{"formula": "AgCrGeS3", "sg": "Cmcm", "xc": "DFT (r2SCAN)", "elastic constant (C44) [GPa]": 18.1, "elastic constant (C55) [GPa]": 33.4, "elastic constant (C66) [GPa]": 25.8}
{"formula": "Zn₂HfO₄", "sg": "Cmmm, no. 65", "xc": "MACE-MPA-0 (machine-learned potential)", "formation energy [eV per atom]": -2.4}
{"formula": "In4SeS3", "sg": "Pmn21", "xc": "r2SCAN with spin–orbit coupling", "remark": "The undoped crystal's own electrons and holes change the coefficient by 10 μV/K or more up to 10¹⁸ per cm³ at 900 K, and the second set's often at heavier doping and lower temperature too. Those values hang on the gap, and on giving electrons and holes the same relaxation time. r2SCAN usually makes a gap too narrow. HSE06 gives these bands a gap of 1.48 eV", "undoped carriers of each sign (600 K) [per cm³]": 2.2e+15, "undoped carriers of each sign (900 K) [per cm³]": 1.6e+17}
{"formula": "Ni₂ZnAl", "sg": "Fm3̄m, no. 225", "xc": "DFT (r2SCAN)", "plasma frequency [eV]": 7.16, "rms Fermi velocity [×10⁵ m/s]": 6.78, "resistivity times mean free path [×10⁻¹⁶ Ω m²]": 6.72}
{"formula": "LaCu₂Pt₃", "sg": "Cmmm, no. 65", "xc": "DFT-PBEsol", "lowest optical phonon at the zone centre (negative if imaginary) [cm⁻¹]": 61.91, "electron-phonon coupling constant λ": 0.314, "electrons' mean free path at 300 K [nm]": 9.240}
{"formula": "Th₂Ni₅B₄", "sg": "C2/m, no. 12", "xc": "DFT (r2SCAN)", "volume [Å³ per atom]": 12}
{"formula": "Ca12Zn6Ga", "sg": "Im-3", "xc": "DFT (r2SCAN)", "mean Bader basin volume (Ca) [Å³]": 18.8, "mean Bader basin volume (Zn) [Å³]": 45.1, "mean Bader basin volume (Ga) [Å³]": 67.1}
{"formula": "P-4m2 Ga2AsP(112) [zincblende (110)] on Pnma YScO3(100)", "xc": "r2SCAN+rVV10", "work of separation [J/m²]": 1.36, "shortest distance across [Å]": 1.93, "interface dipole [eV]": 1.42}
{"formula": "HfSn₂S₄Se₂", "sg": "P3̄m1, no. 164", "xc": "PET-OMat-S+D3(BJ) (machine-learned potential)", "formation energy [eV per atom]": -0.9}
{"formula": "AlCr2S4", "sg": "Fd-3m", "xc": "DFT (r2SCAN)", "remark": "the magnetic order is undecided", "largest atomic moment [μB]": 3.08, "magnetisation [T]": 0.63, "size of the spin polarisation at Fermi level [%]": 85, "lead of parallel spins over the best other order [meV per magnetic atom]": 1}
{"formula": "cubic yttrium oxide", "case": "Hf_Y-Hᵢ complex", "xc": "DFT (r2SCAN)", "remark": "at or just beyond a band edge in HSE06", "transition level above valence band (-1/-2) [eV]": 5.07}
{"formula": "CsCuVCl6", "sg": "C2", "xc": "r2SCAN+U+rVV10", "volume [Å³ per atom]": 29}
{"formula": "Rb₃KBi₂O₅", "sg": "Cm, no. 8", "xc": "DFT (r2SCAN)", "electron mass (at 18° from [101]) [m_e]": 0.97, "electron mass (at 5° from [10−1]) [m_e]": 1.4, "electron mass (along b) [m_e]": 2.5}
{"formula": "VMnGa", "sg": "I4mm", "xc": "DFT (LDA)", "lowest optical phonon at the zone centre (negative if imaginary) [cm⁻¹]": 191.5}
{"formula": "SrCrRhP₂", "sg": "I4̄m2, no. 119", "xc": "DFT (r2SCAN)", "log moment slope with log volume": 0.75, "hydrostatic bulk modulus [GPa]": 77.2}
{"formula": "Na₂LaSbS₄", "sg": "Imma, no. 74", "xc": "DFT (r2SCAN)", "energy above hull [meV/atom]": 35, "cohesive energy [eV/atom]": 3.99, "density [g/cm³]": 3.73, "formation energy with spin-orbit coupling [eV/atom]": -1.431}